Simulation summary

GaO4V (space group Cmcm, No. 63), Cl replacing O, site 8f at 0 0.24 0.03 by DFT-HSE06 => trap level E_t − E_v (0/+1) 2.48 eV, trap depth E_c − E_t (0/+1) 2.28 eV
Ni2O4Si (space group Pnma, No. 62), at 600 K by r2SCAN+U => median heat-carrier MFP 26 nm, median v_g (heat carriers) 3.9 km s⁻¹, median relaxation time of heat-carrying phonons 5.5 ps
AlGaS5 (space group I-4, No. 82) by DFT-PBEsol (remark: doubtful: two programs disagree under PBEsol) => static dielectric constant ε_0 34
Cu2Na2O11Si4 (space group P-1, No. 2), at 300 K by DFT-r2SCAN => median speed of heat-carrying phonons along the lowest-κ direction 1.5 km s⁻¹, median heat-carrier lifetime in the least thermally conductive direction 2.8 ps
Cd3F12LiRb4 (space group Im-3m, No. 229) by DFT-r2SCAN => site-resolved magnetic moment (Cd) 0.08 μ_B
As3O15Ta2V (space group Cc, No. 9) by DFT-HSE06 => computed band gap 3.5 eV
CdFr2S2 (space group Ibam, No. 72) by r2SCAN+rVV10 => m_e* 0.25 mₑ
melt-quenched amorphous Si13.8B13Al10.4O62.8 by r2SCAN+rVV10 (remark: a learned potential made the glass) => mean Born effective charge (BEC) on aluminum atoms 2.70 e, mean Born effective charge (BEC) on boron atoms 2.18 e, mean Born effective charge (BEC) on oxygen atoms -1.60 e, mean Born effective charge (BEC) on silicon atoms 3.15 e